Calculated properties

- MgTi5Mn4 [P4/mmm]: DFT-r2SCAN heat of formation -0.07 eV per atom